{"formula": "SrRh₆GeSb₃", "sg": "#187", "xc": "DFT (r2SCAN)", "elastic constant C11 [GPa]": 246, "elastic constant C12 [GPa]": 115, "elastic constant C13 [GPa]": 122, "elastic constant C33 [GPa]": 232, "elastic constant C44 [GPa]": 77.4}
{"formula": "Li₂AuSn₂", "sg": "#141", "xc": "DFT (r2SCAN)", "elastic constant C11 [GPa]": 96.6, "elastic constant C12 [GPa]": 27.7, "elastic constant C13 [GPa]": 45.2, "elastic constant C33 [GPa]": 66.5, "elastic constant C44 [GPa]": 35.3, "elastic constant C66 [GPa]": 15.5}
{"formula": "TlCuZrSe₃", "sg": "#63", "xc": "DFT (r2SCAN)", "elastic constant C44 [GPa]": 9.1, "elastic constant C55 [GPa]": 29.2, "elastic constant C66 [GPa]": 22.4}
{"formula": "YNiF₅", "sg": "#15", "xc": "r²SCAN+U", "elastic constant C46 [GPa]": -10.2}